First-principles data

Q: What does HSE06+SOC give for La2ZrS5 (Pnma)?
A: The undoped electrical conductivity over relaxation time at 900 K is 3.7e-05 ×10¹⁸ per Ω m s.

Task: estimate the the RPA on formation and cohesion (on r2SCAN's orbitals) result for Ca3Ga2Sn2 (Immm) (remark: from white Sn).
Answer: random-phase-approximation (RPA) formation energy -0.62 eV/atom

Q: What does DFT (r2SCAN) give for LiBa2TcH6 (P-3m1)?
A: The distance between the nearest technetium and hydrogen atoms is 1.82 angstrom, the distance between the nearest lithium and hydrogen atoms is 2.01 angstrom and the distance between the nearest barium and hydrogen atoms is 2.81 angstrom.

Q: What does r2SCAN+rVV10 give for ZrSeS (P6_3mc)?
A: The enthalpy of formation is -1.7 eV/atom.

Task: estimate the r2SCAN+rVV10 result for CuMg2Cl6 (C2/m).
Answer: density-of-states mass m_d* for holes 2.5 m₀, effective valence band density of states (300 K) 9.9e+19 per cm³ and VB1–VB2 splitting in the spin channel of the VBM 0.40 eV

Q: What does DFT (r2SCAN) give for RbEuO2 (R-3m)?
A: The phonon band centre is 210 cm-1, the θ_D (from mean phonon frequency) is 403 K, the width of the widest forbidden frequency range between phonon bands is 49 cm-1, the E_ZPE is 39.1 meV atom⁻¹ and the mass-specific isochoric heat capacity at 298 K is 0.334 J g⁻¹ K⁻¹.

Task: estimate the DFT (r2SCAN) result for AgIr2F11 (I4/mcm).
Answer: average QTAIM charge of Ag 0.97 e, average QTAIM charge of Ir 2.50 e and average QTAIM charge of F -0.54 e

Task: estimate the r2SCAN+rVV10 result for gold diantimonide (AuSb2) (P-3m1).
Answer: ρλ along the worst axis 8.44 ×10⁻¹⁶ Ω m²

Task: estimate the DFT (r2SCAN) result for MgAlB4 (Immm).
Answer: electronic density of states at the Fermi level N(E_F) 0.12 per eV per atom

Q: What does r2SCAN+U give for K2NaFeO3 (Cmme)?
A: The hole effective mass along [010] is 11 m₀, the hole mass along the a-axis is 14 m₀ and the effective hole mass along the crystallographic c axis is 32 m₀.

Task: estimate the DFT (r2SCAN) result for Na4NpO5 (I4/m).
Answer: electron effective mass m_e* along the c direction 2.4 m₀

Task: estimate the DFT (r2SCAN) result for Ca5Zn2Ga (I4/mcm).
Answer: average Bader volume of Ca 18.0 Å^3, average Bader volume of Zn 39.8 Å^3 and average Bader volume of Ga 63.3 Å^3

Q: What does DFT (r2SCAN) give for Sr2Ga3Si (P-6m2)?
A: The total magnetic moment per atom is 0.0 μB per atom.

Task: estimate the r2SCAN+rVV10 shifted to the HSE06 gap result for KZn2PuCl8 (R-3).
Answer: energy at which direct absorption first reaches 1 per micrometre 5.66 eV, calculated absorption edge offset above E_g 2.00 eV, energy at which direct absorption first reaches 10 per micrometre 6.27 eV, α_direct at λ = 589 nm 0.00 per μm and ideal PCE at 0.5 μm absorber thickness (direct transitions only) 0.1 %

Task: estimate the DFT (r2SCAN) result for BaMgAuZn2 (Imm2).
Answer: unscreened Drude plasma frequency ħω_p 5.00 eV, minimum principal-axis bare plasma energy ħω_p,min 4.60 eV, first (lowest) plasmon energy 9.21 eV, −ε′/ε″ (633 nm) 1.3, fraction of incident sunlight absorbed by an opaque specimen 29 % and daylight transmittance of a 10 nm film 39 %

Task: estimate the DFT (r2SCAN) result for Sc4GeAsTe2 (P2/m).
Answer: calculated SOC-corrected band gap 0.00 eV

Task: estimate the hybrid DFT (HSE06) result for MgAsSe3 (R-3).
Answer: calculated bandgap 2.3 eV

Task: estimate the DFT (r2SCAN) result for Y9Al3N2 (P-3m1).
Answer: number of interstitial electrons per formula unit 0.67

Q: What does DFT (r2SCAN) give for Sr8BiSb5 (I-4)?
A: The density of states within about 0.4 eV of the Fermi energy is 0.735 states/eV per atom.

Q: What does PET-MAD-S 1.6 (machine-learned potential) give for CuPtAg4 (C2/m) (remark: without LO-TO splitting)?
A: The highest optical phonon frequency at Γ is 193 cm-1.

Q: What does r2SCAN+rVV10 give for stannite Cu2CdSiTe4?
A: The root-mean-square displacement of copper along the c axis at 298 K is 0.138 angstrom, the Cu RMS displacement ⊥ c at 298 K is 0.131 angstrom, the root-mean-square displacement of cadmium along the c axis at 298 K is 0.140 angstrom, the Cd RMS displacement ⊥ c at 298 K is 0.131 angstrom, the root-mean-square displacement of silicon along the c axis at 298 K is 0.097 angstrom and the Si RMS displacement ⊥ c at 298 K is 0.102 angstrom.

Q: What does hybrid DFT (HSE06) give for Ir3S8 (R-3)?
A: The calculated bandgap is 0.8 eV.

Task: estimate the r2SCAN+rVV10 result for amorphous BN:H (47 at.% B, 41 at.% N and 12 at.% H, ρ = 2.816 g/cm³) (remark: a learned potential made the glass; the glass is under strong stress).
Answer: Cahill-Pohl minimum thermal conductivity at 300 K 2.0 W/mK, high-temperature minimum thermal conductivity (Cahill model) 4.6 W/mK, longitudinal acoustic (LA) sound velocity v_LA 13.0 km s⁻¹ and shear wave speed 7.69 km s⁻¹

Q: What does DFT (r2SCAN) give for the (110) facet of YNb2O6 (Pnma)?
A: The E_surf is 1.1 J/m^2.